First-principles data

Task: estimate the r2SCAN result for Y4PNSe2 (P2/m, monoclinic).
Answer: nearest neighbours (Y–N) 2.52 Å, nearest neighbours (Y–P) 2.71 Å and nearest neighbours (Y–Se) 2.86 Å

Q: What does r2SCAN give for CuPdAs (copper palladium arsenide) (F-43m, cubic)?
A: The calculated band gap is 0.00 eV.